We ran PBEsol on CuPt-ordered Ga₀.₅Al₀.₅As and found that its unit-cell volume (hexagonal axes, 12 atoms) is 273.8 Å³.